{"compound": "CuAl2-type Ta2Ni", "method": "PBEsol+SOC", "intrinsic resistivity at 300 K [micro-ohm cm]": 53.0}
{"compound": "Sc4RhPd2Zn", "space_group": "R-3m", "method": "r2SCAN", "interband ε2 at 0.5 eV": 84, "interband ε2 at 0.75 eV": 39, "interband ε2 at 1 eV": 22, "interband ε2 at 1.25 eV": 13, "interband ε2 at 1.5 eV": 9.5, "interband ε2 at 2 eV": 7.3}
{"compound": "Sr2Pt3InGe4", "space_group": "P-4m2", "method": "r2SCAN", "number of electrons in occupied 4s states per Ge atom": 1.5, "centre of gravity of the occupied Ge 4s states with respect to the Fermi energy [eV]": -8.84, "number of electrons in occupied 4p states per Ge atom": 3.0, "centre of gravity of the occupied Ge 4p states with respect to the Fermi energy [eV]": -3.40}
{"compound": "C20H13N3OS", "space_group": "No. 2", "method": "r²SCAN+rVV10", "effective mass of holes in the [110] direction [mₑ]": 1.6, "hole effective mass at 14° from the normal to the ab plane [mₑ]": 21}